{"compound": "tetragonal TaRh", "space_group": "P4/nmm, no. 129", "method": "PET-OMat-S (machine-learned potential)", "volume of the conventional unit cell (Z = 2) [Å³]": 65.34}
{"compound": "monoclinic BaS2", "space_group": "C2/c, no. 15", "method": "PBEsol", "volume of the conventional unit cell [Å³]": 338.9, "number of formula units Z": 4, "volume per atom [Å³]": 28.24}
{"compound": "Cr2SeSI2", "space_group": "P21/m", "method": "r2SCAN+rVV10", "volume of the conventional unit cell (12 atoms) [Å³]": 318.7}
{"compound": "orthorhombic Ti2V2Ga3", "space_group": "Cmmm, no. 65", "method": "r2SCAN", "volume of the conventional unit cell (Z = 2) [Å³]": 205.5, "volume per atom [Å³]": 14.68}
{"compound": "rhombohedral ordered Cd0.75Hg0.25Se", "space_group": "R3m, no. 160", "method": "HSE06", "volume of the conventional unit cell (hexagonal axes) [Å³]": 699.7, "number of atoms in the cell": 24, "volume per atom [Å³]": 29.15}
{"compound": "orthorhombic PbZrO3", "space_group": "Pbam, no. 55", "method": "r2SCAN", "volume of the conventional unit cell (40 atoms) [Å³]": 574.8}
{"compound": "monoclinic C2H5F6N2Sb", "space_group": "P21/c, no. 14", "method": "PET-MAD-S 1.6+D3(BJ) (machine-learned potential)", "volume of the conventional unit cell (Z = 4) [Å³]": 697.7}
{"compound": "rutile RuO2", "method": "SCAN", "volume of the conventional unit cell [Å³]": 62.21, "number of atoms in the cell": 6}